NaAuTe (space group Pnma) by r²SCAN+rVV10 → net magnetic moment 0.00 μB per atom
Ac3Fe2Mo2O13 (space group I4/mmm) by r²SCAN+U → net magnetic moment 0.05 μB per atom
CrWCl6 (space group P-62m) by r²SCAN+U+rVV10 → net magnetic moment 0.00 μB per atom
In2GeAs2 (space group Imm2) by r2SCAN meta-GGA → net magnetic moment 0.00 μB per atom
TaO2(ClO2) (space group P21) by r2SCAN meta-GGA → net magnetic moment 0.00 μB per atom
Cu2BeO3 (space group I-4m2) by HSE06 hybrid DFT → net magnetic moment 0.00 μB per atom
Li2Pt (space group P-3m1) by r2SCAN meta-GGA → net magnetic moment 0.00 μB per atom
NaGeN (space group P63mc) by r²SCAN+rVV10 → net magnetic moment 0.00 μB per atom